Ag2LaSi2 (space group I4/mmm, tetragonal) by r²SCAN -> interband imaginary permittivity ε″ at 0.5 eV 4.8, interband imaginary permittivity ε″ at 0.75 eV 30, interband imaginary permittivity ε″ at 1 eV 31, interband imaginary permittivity ε″ at 1.25 eV 22, interband imaginary permittivity ε″ at 1.5 eV 15, interband imaginary permittivity ε″ at 2 eV 14
CdI2-type hafnium disulphide by r2SCAN+rVV10 -> pressure derivative of the highest mode frequency 6.5 cm-1/GPa, −∂ln ν/∂ln V for the topmost phonon mode 0.57, minimum mode Grüneisen parameter γ_min (ω ≥ 50 cm-1) 0.21, bulk modulus of elasticity 30 GPa [experiment: bulk modulus = 31.9 GPa]
amorphous zinc gallium oxide (Zn0.65Ga0.35O1.175) by r2SCAN+rVV10 (remark: a learned potential made the glass; this method failed its lab check; its conductivities tend to be low) -> thermal conductivity at 600 K from Allen-Feldman theory 0.870 W/(m K)
AsCrNaO (space group Pmma, orthorhombic) by r²SCAN -> Fermi-level DOS projected onto Cr 3d orbitals (per eV per Cr atom) 0.64, Fermi-level DOS projected onto As 4s orbitals (per eV per As atom) 0.010, Fermi-level DOS projected onto As 4p orbitals (per eV per As atom) 0.35, Fermi-level DOS projected onto O 2p orbitals (per eV per O atom) 0.21
Ru5InAl4 (space group P4/mmm) by r²SCAN -> C33 315.7 GPa, C44 128.3 GPa, Poisson's ratio (Hill) 0.285, isotropic aggregate VP 6.369 km s⁻¹, shear sound speed (polycrystalline) 3.490 km s⁻¹, Debye temperature from elastic wave velocities 481.8 K
AlCaMg2 (space group Cmcm, orthorhombic) by r²SCAN -> B0 38 GPa
InSc6Zn5 (space group Immm, orthorhombic) by r²SCAN -> color coordinate L* 76, a* value 2, yellowness (b*) 3, C*ab 3
AlCuSTe (space group Cc, monoclinic) by GW (G0W0 from r2SCAN) -> quasiparticle renormalization factor Z at the VBM 0.73, quasi-particle pole strength at the conduction band bottom 0.79
Ba6CeO8 (space group Fm-3m, cubic) by r²SCAN -> electron effective mass mn* (density of states) 21 m_0, Nc at 300 K 2.4e+21 per cm³, energy distance from the lowest conduction band to the next 0.32 eV, hole eff. mass 1.3 m_0, hole DOS mass mdh 4.3 m_0, VB effective density of states at 300 K 2.3e+20 per cm³
monoclinic barium orthotitanate, interstitial O by DD-RSH-CAM -> (2+/+) level relative to the valence band maximum 1.68 eV, (2+/+) level's depth below the conduction band minimum 5.62 eV, (+/0) level relative to the valence band maximum 1.77 eV, (+/0) level's depth below the conduction band minimum 5.54 eV, (0/2-) level relative to the valence band maximum 3.75 eV, (0/2-) level's depth below the conduction band minimum 3.55 eV
Al3FeY2 (space group R-3m, rhombohedral) by r²SCAN -> local magnetic moment on Fe 2.86 μB
HfScZn4 (space group P63mc, hexagonal) by PET-OMAD-S (machine-learned potential) -> Voigt–Reuss–Hill shear modulus 52.01 GPa, Hill Young's modulus EH 132.5 GPa, C11 170.6 GPa, C12 60.38 GPa, C13 62.76 GPa, C33 165.8 GPa
LaCo2AsN (space group Cmcm) by r²SCAN -> lanthanum electric field gradient (Vzz) -9.33 ×10²¹ V/m², asymmetry parameter of the electric field gradient at La 0.82, absolute value of the nuclear quadrupole coupling constant of lanthanum 46.5 MHz, highest NQR transition frequency for La 9.25 MHz, cobalt electric field gradient (Vzz) 2.38 ×10²¹ V/m², asymmetry parameter of the electric field gradient at Co 0.94
AuPtSr2 (space group Amm2, orthorhombic) by r²SCAN -> B0 50 GPa
BiCuO8W2 (space group P-1, triclinic), Bi vacancy by r2SCAN with HSE06 band edges (remark: further charges may be stable) -> zero-phonon energy for electron capture at a centre of charge -2 1.76 eV, dFC (electron capture, initial charge state -2) 0.48 eV, average vibrational quantum for electron capture by a centre of charge -2 54 meV, lower bound to the Huang-Rhys S factor for electron capture at a centre in charge state -2 8.9, classical barrier for nonradiative electron capture in the -2 charge state 0.85 eV, emission peak energy for radiative electron capture in charge state -2 1.28 eV
AuTi2Zn (space group P4/mmm, tetragonal) by r²SCAN -> average Bader charge of Ti 1.17 e, average Bader charge of Au -1.81 e, average Bader charge of Zn -0.53 e